Simulation summary

Ca₆FeN₅ (Pnma) by DFT (r2SCAN) → heat of formation -1.0 eV per atom